Computed values

Within r2SCAN meta-GGA, HfZr3O8 (I-42m) is found to have a unit cell volume (24 atoms) of 269.9 Å³.

Within DFT (PBE), hexagonal Y<sub>2</sub>O<sub>3</sub> (P-3m1) is found to have a unit cell volume of 68.33 Å³ and a number of formula units Z of 1.

monoclinic B<sub>2</sub>ClBr<sub>5</sub> (Pm) was studied in vdW-DF, where its unit cell volume equals 268.9 Å³ and its number of atoms in the cell equals 8.

Within DFT (PBEsol), RhO2 (P42/mnm) is found to have a unit cell volume of 61.38 Å³, a number of atoms in the cell of 6 and a volume per atom of 10.23 Å³.

Within PET-OMat-S (machine-learned potential), tetragonal LiYTe<sub>2</sub> (P4/mmm) is found to have a unit cell volume of 115.1 Å³, a number of formula units Z of 1 and a volume per atom of 28.77 Å³.

monoclinic Zr<sub>2</sub>I<sub>3</sub>Br (Cm) was studied in r2SCAN+rVV10, where its unit cell volume equals 368.3 Å³ and its number of formula units Z equals 2.

Within PW91, monoclinic Sn<sub>2</sub>CGe (Pm) is found to have a unit cell volume (Z = 2) of 163.7 Å³.

orthorhombic WC (Cmcm) was studied in PET-MAD-S 1.6 (machine-learned potential), where its unit cell volume (8 atoms) equals 90.20 Å³.

Within HSE06 hybrid DFT, monoclinic Ga<sub>2</sub>Al<sub>2</sub>GeO<sub>8</sub> (C2/m) is found to have a unit cell volume of 266.5 Å³ and a number of formula units Z of 2.

Within r2SCANh, trigonal K<sub>3</sub>Nb<sub>3</sub>O<sub>6</sub>(BO<sub>3</sub>)<sub>2</sub> (P31m) is found to have a unit cell volume (Z = 1) of 263.2 Å³.

cubic NiIn<sub>2</sub>S<sub>4</sub> (Fd-3m) was studied in r2SCAN meta-GGA (remark: doubtful), where its unit cell volume (56 atoms) equals 1160 Å³.

Within r2SCAN meta-GGA, Mg6PtGa (I4/mmm) is found to have a unit cell volume (16 atoms) of 308.6 Å³.